{"formula": "CInZr₃", "sg": "Cmcm", "xc": "r²SCAN", "electric field gradient (EFG) Vzz at indium nuclei [×10²¹ V/m²]": 16.8, "electric field gradient asymmetry η at the indium nucleus": 0.58, "In NQCC (absolute value) [MHz]": 313, "In NQR frequency ν_NQR (highest line) [MHz]": 50.7, "electric field gradient (EFG) Vzz at carbon nuclei [×10²¹ V/m²]": 0.41, "electric field gradient asymmetry η at the carbon nucleus": 0.08}
{"formula": "MnGe2Se4", "sg": "C2/m", "xc": "r²SCAN+U+rVV10", "largest atom-resolved magnetic moment [Bohr magnetons]": 4.45, "spontaneous magnetization [T]": 0.00, "lowest energy among non-FM spin configurations, referenced to FM [meV per magnetic atom]": -20}
{"formula": "AlGe", "sg": "Pbca", "xc": "r²SCAN", "heat of formation [eV per atom]": 0.1}
{"formula": "Ni₃Sn₄", "sg": "C2/m", "xc": "RPBE", "elastic constant C33 [GPa]": 147, "elastic constant C44 [GPa]": 56.0, "elastic constant C66 [GPa]": 41.7}
{"formula": "AgPd₅Si", "sg": "P4/mmm", "case": "Pt_Pd defect (12-fold site), sublattice concentration 1/20", "xc": "TM", "remark": "doubtful: it includes the strain energy of another functional's geometry", "ΔE_sub [eV]": 0.2}
{"formula": "O₃Pd₂", "sg": "C2/m", "xc": "HSE06", "largest magnitude of the magnetisation integrated over one Pd-centred atomic sphere [Bohr magnetons]": 0.51, "largest magnitude of the magnetisation integrated over one O-centred atomic sphere [Bohr magnetons]": 0.12}
{"formula": "AgCZr₂", "sg": "Cmcm", "xc": "r²SCAN", "4d-projected local density of states at the Fermi level per eV per zirconium atom": 0.93, "4d-projected local density of states at the Fermi level per eV per silver atom": 0.052, "2p-projected local density of states at the Fermi level per eV per carbon atom": 0.12}
{"formula": "DyMg", "sg": "Pm-3m", "case": "(110) surface, ending in DyMg over DyMg", "xc": "r²SCAN", "surface relaxation Δz of the outer Dy atoms (relative to the slab center, outward positive) [Å]": -0.22, "surface relaxation Δz of the outer Mg atoms (relative to the slab center, outward positive) [Å]": 0.10}